{"formula": "triclinic N3 Sr1 W1", "sg": "P1", "xc": "HSE06+D3", "calculated smallest direct gap [eV]": 2.33, "density ρ [g cm⁻³]": 7.56, "energy above the convex hull of competing phases [meV atom⁻¹]": 86}
{"formula": "hexagonal Ca3 Ga1 Na3 P4", "sg": "P6₃mc", "xc": "r2SCAN shifted to the HSE06 gap", "calculated absorption onset relative to the band gap [eV]": 0.31, "optical absorption edge at 10 μm⁻¹ (direct transitions only) [eV]": 2.94, "direct absorption coefficient at 589 nm [per μm]": 1.6, "limiting efficiency of a 0.5-micrometre-thick solar cell based on the direct absorption spectrum [%]": 22.6}
{"formula": "B2 YRh", "sg": "Pm-3m", "xc": "DFT (r2SCAN)", "average vacancy-set energy [eV]": 1.68}
{"formula": "orthorhombic Cu2 Mn1 O8 Ti2", "sg": "Pmn2₁", "xc": "r2SCAN+U", "B_0 [GPa]": 149}